First-principles data

Ag3Au3Nb2Te8 [R3m], temperature: 300, bands: hse06, carriers: holes, doping: 19 | r²SCAN's bands fitted to HSE06's (with spin-orbit coupling) | band gap used in the calculation (HSE06 with spin-orbit coupling): 1.50 eV